derived from G0W0 with the Bethe-Salpeter equation (from r2SCAN) predicts that MgP₂H₄ [I4̄m2, No. 119] has a calculated distance of the optical gap E_opt from 4.4 eV of 0.22 eV.